Computed values

Task: estimate the r²SCAN result for MoCo2Ti (space group I4/mmm) (at 5 GPa).
Answer: mean atomic volume 12.4 Å^3/atom

Q: What does r²SCAN give for SnCo₂Fe₄Si (space group P4̄m2)?
A: The electronic density of states at the Fermi level N(E_F) is 0.64 per eV per atom.

Task: estimate the HSE result for BaB4O6F2 (space group P21/c).
Answer: calculated E_gap 8.52 eV

Task: estimate the r²SCAN result for LaSiAs₃ (space group Pbca).
Answer: resistivity–mean free path product along the worst axis 299 ×10⁻¹⁶ Ω m²

Q: What does r2SCAN+U+rVV10 shifted to the HSE06 gap give for TiAuF₆ (space group P1̄)?
A: The long-wavelength refractive index is 1.74, the electronic dielectric constant is 3.03, the real refractive index (589 nm) is 1.80, the birefringence in the long-wavelength limit is 0.140, the refractive-index anisotropy at 589 nm is 0.173 and the constringence is 13.

Task: estimate the DFT-LDA result for Cu2HgSnTe4 (space group I-42m) (+1.5% biaxial strain in the (001) plane).
Answer: mean atomic volume 28.7 Å^3/atom

Q: What does r2SCAN+SOC give for BaSe₂F₁₀ (space group C2/c)?
A: The spin splitting of the valence band is 0.00 meV, the VB spin-splitting coefficient α is 0.00 eV Å, the spin splitting Δ_CB is 0.00 meV and the conduction-band spin-splitting constant α is 0.00 eV Å.

Task: estimate the r²SCAN result for Yb3Pt2Ga9 (space group Immm).
Answer: modulus of rigidity (G) 56.3 GPa, E 140 GPa, Poisson's ratio ν 0.24, density 10.2 g cm⁻³, bulk modulus (K) 90.2 GPa and universal elastic anisotropy index 0.23

Task: estimate the DD-RSH-CAM result for Ga on the Cu site in Ga₂AuCuO₄ (space group P6̄m2) (remark: further charges may be stable).
Answer: transition level ε(+/0) measured from the VBM 1.39 eV and transition level ε(+/0) measured down from the CBM 0.49 eV

Task: estimate the r²SCAN result for AuMg₃Ba (space group P2₁/m).
Answer: ΔH_f -0.32 eV per atom

Q: What does r²SCAN give for Pr2H2SeS (space group P-3m1)?
A: The hole effective mass m_h* in the (001) plane is 0.24 m₀ and the hole eff. mass (c direction) is 10 m₀.

Task: estimate the r2SCAN+rVV10 result for KEuBr3 (space group Cmcm).
Answer: electric field gradient (EFG) V_zz at potassium nuclei 0.52 ×10²¹ V/m², EFG asymmetry parameter η at the K site 0.78, magnitude of the K quadrupole coupling constant 0.758 MHz, highest NQR transition frequency for K 0.415 MHz, electric field gradient (EFG) V_zz at europium nuclei 2.97 ×10²¹ V/m² and EFG asymmetry parameter η at the Eu site 0.66

Q: What does HSE give for C₂₄H₃₀O₁₈P₆Tb₂ (space group P1̄) (remark: 4f levels left out)?
A: The calculated E_gap is 4.92 eV.

Q: What does MACE-MPA-0 (machine-learned potential) give for the (10-10) surface of Zn2Al7 (space group P-31m) (8.5 Å film)?
A: The γ_surf is 0.80 J m⁻².

Task: estimate the r2SCAN+rVV10 result for NaMn(SCN)₃·3H₂O (space group P3̄).
Answer: rms atomic displacement of sodium per Cartesian direction at 298 K 0.187 Å, rms atomic displacement of manganese per Cartesian direction at 298 K 0.149 Å, rms atomic displacement of carbon per Cartesian direction at 298 K 0.149 Å, rms atomic displacement of oxygen per Cartesian direction at 298 K 0.185 Å, rms atomic displacement of nitrogen per Cartesian direction at 298 K 0.174 Å and rms atomic displacement of hydrogen per Cartesian direction at 298 K 0.249 Å

Task: estimate the r²SCAN result for Al₃Pd₄Mg₂ (space group C2/m).
Answer: electronic density of states at the Fermi level N(E_F) 0.32 per eV per atom

Q: What does HSE give for Rb2FeP2O6 (space group C2/m)?
A: The calculated smallest direct gap is 4.16 eV.

Q: What does r2SCAN+rVV10 give for Fm-3m Al(110) on F-43m SiGe(110)?
A: The shortest nearest-neighbour distance across the interface is 2.50 Å and the interface dipole Δ is -0.957 eV.

Q: What does mBEEF give for YLa₂Sc (space group I4̄m2) (remark: doubtful: the average over energy may be far from the value at the Fermi level itself, and can even change the other way)?
A: The average DOS within approximately ±0.2 eV of the Fermi level is 1.841 states/eV per atom.

Task: estimate the r²SCAN result for MoO3 (space group R3c).
Answer: pressure coefficient of the highest-frequency mode -2.3 cm-1/GPa, mode Grüneisen parameter γ(ω_max) -0.06, minimum mode Grüneisen parameter γ_min (ω ≥ 50 cm-1) -0.4 and bulk modulus of elasticity 29 GPa

Q: What does a model fitted to full electron-phonon transport (PBEsol, on bands fitted to HSE06's, with spin-orbit coupling) give for zinc-blende BeSe (space group F-43m)?
A: The peak directionally averaged thermoelectric power factor for holes, predicted by a model fit to full matrix elements is 30 μW/(cm K²).

Task: estimate the r²SCAN result for the (101) surface of BaLa2MnS5 (space group I4/mcm) (ending in half a plane of S over S and La).
Answer: outward relaxation of surface S atoms relative to the slab center -0.02 Å

Task: estimate the r2SCAN with HSE06's shift result for glassy As₁₇Se₅₃Te₃₀ (remark: a learned potential made the glass).
Answer: optical constant n at 1550 nm 3.522

Q: What does r2SCAN+U give for Ni₉CuO₁₀ (space group P1̄)?
A: The single-crystal elastic constant C24 is -0.8 GPa, the single-crystal elastic constant C25 is -5.6 GPa, the single-crystal elastic constant C26 is 0.5 GPa, the single-crystal elastic constant C34 is -1.6 GPa, the single-crystal elastic constant C35 is -2.1 GPa and the single-crystal elastic constant C36 is 2.7 GPa.